compound, space group, functional, "electrical resistivity of a square nanowire 8 nm wide at 300 K (r2SCAN, with any SOC correction) [micro-ohm cm]", electron mean free time in the Drude model at 300 K [fs], "phonon-limited resistivity at 77 K from the Ziman formula (r2SCAN, including any spin-orbit correction) [micro-ohm cm]", unscreened plasma frequency ω_p from the r²SCAN functional [eV], "phonon-limited TCR at 300 K (r2SCAN, including any SOC correction) [% per K]", "resistivity along the most resistive direction divided by that along the least resistive (r²SCAN, any spin-orbit correction included)"
CaZn5, P6/mmm, r2SCAN, 16.9, 10.1, 2.23, 6.30, 0.352, 1.53